First-principles data

formula	space group	functional	result
RbMnBr2F	P4/mmm	r2SCAN+U+rVV10	unit cell volume 124.1 Å³; number of atoms in the cell 5; volume per atom 24.83 Å³
WSi2	C2/m	r²SCAN	unit cell volume (Z = 10) 402.0 Å³
Zr5Ni2Rh	P-4m2	GAM	unit cell volume (Z = 1) 149.6 Å³
NiV5	No. 65	MEAM (force field)	unit cell volume 158.3 Å³; number of formula units Z 2
LiAl2	I41/amd	r²SCAN	unit cell volume 385.7 Å³; number of atoms in the cell 24
GeS	R3m	GGA-PBE	unit cell volume (hexagonal axes) 126.5 Å³; number of formula units Z 3
HgCdSSe	No. 156	MACE-MPA-0 (machine-learned potential)	unit cell volume 114.6 Å³; number of formula units Z 1
Ta2Pt	I4/mcm	PET-OMat-S (machine-learned potential)	unit cell volume (12 atoms) 212.8 Å³